{"formula": "ZnScSi", "sg": "P6_3/mmc", "xc": "r²SCAN", "N(E_F) [per eV per atom]": 0.18}
{"formula": "TlAgBa4I2", "sg": "P2/m", "xc": "r2SCAN+rVV10", "N(E_F) [per eV per atom]": 0.54}
{"formula": "Ti2CoTe4", "sg": "C2/m", "xc": "r²SCAN", "N(E_F) [per eV per atom]": 0.54}
{"formula": "Ru2KP2", "sg": "I4/mmm", "xc": "r²SCAN", "N(E_F) [per eV per atom]": 0.43}
{"formula": "AuAgPtBa6", "sg": "P-31c", "xc": "r²SCAN", "N(E_F) [per eV per atom]": 0.51}
{"formula": "CuIrHf2", "sg": "P4/mmm", "xc": "r²SCAN", "N(E_F) [per eV per atom]": 0.70}
{"formula": "InBaSe2", "sg": "P2_1/c", "xc": "r2SCAN+rVV10", "N(E_F) [per eV per atom]": 0.12}
{"formula": "Zn12Er", "sg": "I4/mmm", "xc": "r²SCAN", "N(E_F) [per eV per atom]": 0.18}
{"formula": "Al6ZrSc2", "sg": "P6/mmm", "xc": "r²SCAN", "N(E_F) [per eV per atom]": 0.30}
{"formula": "RhIr2Cu", "sg": "P4mm", "xc": "r²SCAN", "N(E_F) [per eV per atom]": 0.69}
{"formula": "GaAu3Cu6", "sg": "P2_1/m", "xc": "r²SCAN", "N(E_F) [per eV per atom]": 0.28}
{"formula": "ZrMgP2", "sg": "R-3m", "xc": "r²SCAN", "N(E_F) [per eV per atom]": 0.15}
{"formula": "Ti4AgBi", "sg": "Cmmm", "xc": "r²SCAN", "N(E_F) [per eV per atom]": 0.54}
{"formula": "gamma-Ni31Si12", "xc": "r²SCAN", "N(E_F) [per eV per atom]": 0.57}
{"formula": "Co3Y4Ge8", "sg": "Pmm2", "xc": "r²SCAN", "N(E_F) [per eV per atom]": 0.48}
{"formula": "V5Te4", "sg": "C2/m", "xc": "r²SCAN", "N(E_F) [per eV per atom]": 0.024}
{"formula": "Au8MgGe2", "sg": "C2/m", "xc": "r²SCAN", "N(E_F) [per eV per atom]": 0.33}
{"formula": "Zn2Au5Cu2", "sg": "C2/m", "xc": "r²SCAN", "N(E_F) [per eV per atom]": 0.28}
{"formula": "V6GeP", "sg": "Pm-3", "xc": "r²SCAN", "N(E_F) [per eV per atom]": 0.95}
{"formula": "NiSc2", "sg": "Pnma", "xc": "r²SCAN", "N(E_F) [per eV per atom]": 1.05}
{"formula": "Zr4HfMg2", "sg": "Cmmm", "xc": "r²SCAN", "N(E_F) [per eV per atom]": 1.00}
{"formula": "Cu2Ag3Au4", "sg": "C2/m", "xc": "r²SCAN", "N(E_F) [per eV per atom]": 0.26}
{"formula": "AlSmGe", "sg": "I4_1md", "xc": "r²SCAN", "N(E_F) [per eV per atom]": 0.051}
{"formula": "Zn2TiY", "sg": "P4/mmm", "xc": "r²SCAN", "N(E_F) [per eV per atom]": 0.44}
{"formula": "AuNiBa2N", "sg": "P4/mmm", "xc": "r²SCAN", "N(E_F) [per eV per atom]": 0.44}
{"formula": "Pt4Mg2SrGe4", "sg": "I-42m", "xc": "r²SCAN", "N(E_F) [per eV per atom]": 0.32}
{"formula": "IrRh5Zr2", "sg": "Pbam", "xc": "r²SCAN", "N(E_F) [per eV per atom]": 0.78}
{"formula": "PtCa6Te2", "sg": "P-62m", "xc": "r2SCAN+rVV10", "N(E_F) [per eV per atom]": 0.41}
{"formula": "AuPd2NiBa6", "sg": "R3", "xc": "r²SCAN", "N(E_F) [per eV per atom]": 0.65}
{"formula": "C10H10AuN2O2S8", "sg": "P2_1/c", "xc": "r2SCAN+rVV10", "N(E_F) [per eV per atom]": 0.13}
{"formula": "Al7Zn2Ca3", "sg": "R-3m", "xc": "r²SCAN", "N(E_F) [per eV per atom]": 0.35}
{"formula": "CrW4V4", "sg": "I4/mmm", "xc": "r²SCAN", "N(E_F) [per eV per atom]": 0.79}